r2SCAN+U predicts that BaBi4Cu3O12 (space group Im-3) has a formation energy relative to the convex hull of 68 meV per atom, a N(E$_F$) of 0.12 per eV per atom, an unrenormalised electronic heat capacity coefficient of 5.4 mJ/(mol K²), a density ρ of 8.31 g cm⁻³ and an energy of formation including the spin-orbit interaction of -1.150 eV/atom.

r2SCAN gives ZnVO3F (space group P21/m) a phonon contribution to the entropy (T = 50 K) of 8.4 J/(mol K), a phonon contribution to the entropy (T = 100 K) of 31.2 J/(mol K), a phonon contribution to the entropy (T = 200 K) of 81.0 J/(mol K), a phonon contribution to the entropy (T = 298 K) of 123.0 J/(mol K), a phonon contribution to the entropy (T = 600 K) of 211.8 J/(mol K) and a phonon contribution to the entropy (T = 1000 K) of 284.4 J/(mol K).

r2SCAN+rVV10 gives tetragonal La$_5$Sn$_2$NTe (space group P4/mmm) a formation energy relative to the convex hull of 75 meV per atom, a cohesion energy of 5.16 eV/atom, a N(E$_F$) of 0.86 per eV per atom, an unrenormalised electronic heat capacity coefficient of 18.18 mJ/(mol K²), a density ρ of 6.33 g cm⁻³ and an energy of formation including the spin-orbit interaction of -1.229 eV/atom.

r2SCAN gives LiAcCrH6 (space group P-6m2) a formation energy relative to the convex hull of 17 meV per atom, a cohesion energy of 2.92 eV/atom, a N(E$_F$) of 0.11 per eV per atom, an unrenormalised electronic heat capacity coefficient of 2.34 mJ/(mol K²), a density ρ of 5.32 g cm⁻³ and an energy of formation including the spin-orbit interaction of -0.405 eV/atom.

PBEsol+DMFT predicts that orthorhombic Cr$_4$CoRh (space group Pmma) (2 + 2 superlattice) has a coefficient of the T-linear term in the electronic heat capacity of 17.934 mJ/(mol K²).

r2SCAN gives tetragonal V$_3$S (space group P4$_2$/nbc) an isochoric molar heat capacity at 50 K of 9.2 J/(mol K), an isochoric molar heat capacity at 100 K of 38.8 J/(mol K), an isochoric molar heat capacity at 200 K of 74.0 J/(mol K), an isochoric molar heat capacity at 298 K of 86.4 J/(mol K), an isochoric molar heat capacity at 600 K of 96.0 J/(mol K) and an isochoric molar heat capacity at 1000 K of 98.4 J/(mol K).

r2SCAN+rVV10 gives tetragonal Hf$_3$Te$_2$ (space group I4/mmm) a volume V at T = 300 K of 25.00 Å³/atom, a mass density at 300 K of 10.50 g cm⁻³, a bulk modulus without zero-point or thermal effects of 44 GPa, a bulk modulus B at 0 K of 43 GPa, a bulk modulus B at 300 K of 40 GPa and a C$_p$(300 K) of 123.5 J/(mol K).

r2SCAN predicts that Ir3Au2In8 (space group Cmmm) has a formation energy relative to the convex hull of 29 meV per atom, a cohesion energy of 3.91 eV/atom, a N(E$_F$) of 0.30 per eV per atom, an unrenormalised electronic heat capacity coefficient of 9.1 mJ/(mol K²), a density ρ of 11.58 g cm⁻³ and an energy of formation including the spin-orbit interaction of -0.258 eV/atom.

r2SCAN predicts that Ba4Ir3NbO12 (space group R-3m) has an isochoric molar heat capacity at 50 K of 92 J/(mol K), an isochoric molar heat capacity at 100 K of 198 J/(mol K), an isochoric molar heat capacity at 200 K of 332 J/(mol K), an isochoric molar heat capacity at 298 K of 400 J/(mol K), an isochoric molar heat capacity at 600 K of 468 J/(mol K) and an isochoric molar heat capacity at 1000 K of 488 J/(mol K).

PBEsol+DMFT at 600 K with a fixed double counting predicts that cubic Dy$_4$NiIn (space group F$\bar{4}$3m) (remark: 4f levels left out) has a relative DMFT spectral weight of the magnetic ions at the poorer gap edge (taken as 0 for no gap or a gap set by a wide band) of 0.00 % and an electronic heat capacity coefficient by DMFT of 14.16 mJ/(mol K²).

r2SCAN gives LaScIn2 (space group P4/mmm) a formation energy relative to the convex hull of 29 meV per atom, a cohesion energy of 3.77 eV/atom, a N(E$_F$) of 0.59 per eV per atom, an unrenormalised electronic heat capacity coefficient of 5.52 mJ/(mol K²) and a density ρ of 6.49 g cm⁻³.

r2SCAN predicts that tetragonal SrRh$_2$Zn$_2$ (space group I4/mmm) has a cohesion energy of 3.48 eV/atom, a N(E$_F$) of 0.41 per eV per atom, an unrenormalised electronic heat capacity coefficient of 4.90 mJ/(mol K²) and a density ρ of 7.44 g cm⁻³.